formula & space group & theory & remark & result \\
\hline
Pb3SeTe2 & P-3m1 & r2SCAN & - & cell volume V (6 atoms) 197.9 Å³; volume per atom 32.99 Å³ \\
Rb$_{3}$B$_{6}$O$_{10}$Br & R3m & r2SCAN & - & cell volume V (hexagonal axes) 831.6 Å³; number of atoms in the cell 60; volume per atom 13.86 Å³ \\
YNiGa & P-6m2 & optB86b-vdW & - & cell volume V 55.10 Å³; number of formula units Z 1; volume per atom 18.37 Å³ \\
iridium monophosphide & P2$_{1}$/c & PBEsol & - & cell volume V (8 atoms) 114.2 Å³; volume per atom 14.27 Å³ \\
calcium iridium oxide CaIr$_{2}$O$_{6}$ & P$\bar{3}$1m & r2SCAN & doubtful & cell volume V (9 atoms) 115.8 Å³ \\
strontium magnesium hydride Sr$_{6}$Mg$_{7}$H$_{26}$ & C2/m & r2SCAN & - & cell volume V (Z = 2) 922.0 Å³; volume per atom 11.82 Å³ \\
CrNiAg$_{2}$ intermetallic & P4mm & r2SCAN & - & cell volume V 351.6 Å³; number of atoms in the cell 24 \\
KMgBi intermetallic & P4/nmm & r2SCAN & - & cell volume V (Z = 2) 201.4 Å³ \\
RhPtZnIn intermetallic & Pmmm & PBEsol & - & cell volume V (4 atoms) 60.78 Å³ \\
indium gallium aluminum antimonide InGa$_{2}$AlSb$_{4}$ & R3m & r2SCAN & - & cell volume V (hexagonal axes, 24 atoms) 733.9 Å³; volume per atom 30.58 Å³ \\
GeBi2S2Te2 & I-4m2 & SevenNet-0 (machine-learned potential) & - & cell volume V (Z = 2) 407.0 Å³ \\
IrRu$_{4}$Ag intermetallic & P3m1 & MACE-MPA-0 (machine-learned potential) & - & cell volume V 86.81 Å³; number of formula units Z 1 \\
LuNi$_{4}$Al intermetallic & F$\bar{4}$3m & PBEsol & - & cell volume V 310.3 Å³; number of atoms in the cell 24 \\
AuZr2 & I4/mmm & SevenNet-0 (machine-learned potential) & - & cell volume V 128.7 Å³; number of formula units Z 2; volume per atom 21.44 Å³ \\
sodium rhodium oxide NaRhO$_{2}$ & Fd$\bar{3}$m & PET-OMat-S (machine-learned potential) & - & cell volume V (64 atoms) 709.5 Å³ \\
wurtzite mercury(II) sulfide & - & HSE06+D3(BJ) & - & cell volume V 100.2 Å³; number of formula units Z 2 \\